Simulation summary

RbKCsP [P63mc] by GGA-PBEsol => formation energy from the elements -0.2 eV/atom
LaY2In3 [P4/mmm] by GGA-PBEsol => formation energy from the elements -0.6 eV/atom
NaBiSeTe [R3m] by rSCAN (remark: doubtful: it includes the strain energy of another functional's geometry) => formation energy from the elements -0.7 eV/atom
Zr2Ni3CuAl2 [P3m1] by r²SCAN => formation energy from the elements -0.6 eV/atom
NaAgAu2Hf2O6 [C2/m] by r²SCAN => formation energy from the elements -2.2 eV/atom
SrTa3O4 [C2/m] by r²SCAN => formation energy from the elements -2.5 eV/atom
SrCoRuO5 [P21/c] by r²SCAN => formation energy from the elements -1.7 eV/atom
SrRhNiBi2 [P4/nmm] by TPSS (remark: doubtful: it includes the strain energy of another functional's geometry) => formation energy from the elements -0.3 eV/atom